| compound | symmetry | method | result |
|---|---|---|---|
| Al3PAs2 | P3m1 | r²SCAN | volume of the unit cell (6 atoms) 132.3 Å³ |
| GaAuSr4 | P4/mmm, No. 123 | PBEsol | volume of the unit cell 209.9 Å³; number of atoms in the cell 6 |
| SbScO3 | R3m, No. 160 | r²SCAN | volume of the unit cell (hexagonal axes) 222.9 Å³; number of atoms in the cell 15; volume per atom 14.86 Å³ |
| PtFeSi | P63/mmc, No. 194 | PET-OMat-S (machine-learned potential) | volume of the unit cell 81.28 Å³; number of atoms in the cell 6 |
| Zr2PdNi3Al2 | P3m1 | OFR2 | volume of the unit cell 119.6 Å³; number of formula units Z 1; volume per atom 14.95 Å³ |
| Al2Fe3MnB4 | Cm, No. 8 | r²SCAN | volume of the unit cell (20 atoms) 180.9 Å³ |
| RhPd3 | Pm-3m, No. 221 | PBEsol | volume of the unit cell 57.27 Å³; number of atoms in the cell 4 |
| Mg2PbSnSe2Te2 | P3m1, No. 156 | PET-OMAD-S (machine-learned potential) | volume of the unit cell (8 atoms) 248.5 Å³ |
| Sn4Ag4Ba3 | Immm, No. 71 | r²SCAN | volume of the unit cell (Z = 2) 661.8 Å³; volume per atom 30.08 Å³ |
| AuLaO | P4/nmm, No. 129 | PBEsol | volume of the unit cell (6 atoms) 119.1 Å³ |
| InB4P5 | R3m, No. 160 | rev-vdW-DF2 | volume of the unit cell (hexagonal axes, Z = 3) 431.4 Å³ |
| bismuth platinate pyrochlore | - | r2SCAN+rVV10 | volume of the unit cell 1123 Å³; number of formula units Z 8 |